First-principles data

Within r²SCAN, In2TeO6 in Pnnm is found to have a constant-volume heat capacity (Cv, 50 K) of 25.2 J/(mol K), a constant-volume heat capacity (Cv, 100 K) of 67.5 J/(mol K), a constant-volume heat capacity (Cv, 200 K) of 130.5 J/(mol K), a constant-volume heat capacity (Cv, 298 K) of 167.4 J/(mol K), a constant-volume heat capacity (Cv, 600 K) of 206.1 J/(mol K) and a constant-volume heat capacity (Cv, 1000 K) of 217.8 J/(mol K).
Within r2SCAN+U, triclinic calcium titanium molybdenum oxide (Ca2TiMoO6) in P-1, triclinic is found to have a constant-volume heat capacity (Cv, 50 K) of 20 J/(mol K), a constant-volume heat capacity (Cv, 100 K) of 75 J/(mol K), a constant-volume heat capacity (Cv, 200 K) of 156 J/(mol K), a constant-volume heat capacity (Cv, 298 K) of 196 J/(mol K), a constant-volume heat capacity (Cv, 600 K) of 233 J/(mol K) and a constant-volume heat capacity (Cv, 1000 K) of 243 J/(mol K).
Within PBEsol+DMFT, the (110) face of cubic intermetallic ScNiSn in F-43m, cubic (6.5-Å-thick slab) is found to have an electronic specific-heat coefficient γ of 8.079 mJ/(mol K²).
Within r²SCAN, monoclinic copper indium tungsten oxide (CuInW2O8) in C2/c, monoclinic is found to have a vibrational entropy S_vib at T = 50 K of 19 J/(mol K), a vibrational entropy S_vib at T = 100 K of 67 J/(mol K), a vibrational entropy S_vib at T = 200 K of 164 J/(mol K), a vibrational entropy S_vib at T = 298 K of 246 J/(mol K), a vibrational entropy S_vib at T = 600 K of 424 J/(mol K) and a vibrational entropy S_vib at T = 1000 K of 568 J/(mol K).